Simulation summary

| Crystal | Symmetry | Method | Remark | Net magnetic moment [μB per formula unit] |
|---|---|---|---|---|
| Cu2O (dicopper oxide) | #224 | optB86b-vdW | - | 0.00 |
| MnYGe | #62 | DFT (r2SCAN) | - | 0.00 |
| NbTa4CrSi6 | #10 | DFT (PBEsol) | another spin order may be lower | 1.79 |
| NbFeTe2 | #53 | r²SCAN+rVV10 | - | 2.07 |
| CuPd4Fe3 | #123 | DFT (r2SCAN) | - | 10.77 |
| YbGd2In3 | P-3m1 | DFT (LDA) | another spin order may be lower | 14.2 |
| NaZr7Al6C10Bi2 | #164 | DFT (r2SCAN) | - | 0.00 |
| PbMgCa | #62 | DFT (r2SCAN) | - | 0.00 |
| Pd5FeN | #65 | DFT (r2SCAN) | - | 0.00 |
| CuSiO3·H2O dioptase | - | optB86b-vdW | in its own antiferromagnetic order | 0.00 |
| Ti3Sn2O10 | P42/mnm | r²SCAN+rVV10 | - | 0.00 |
| MoSiN2S | #156 | r²SCAN+rVV10 | - | 0.00 |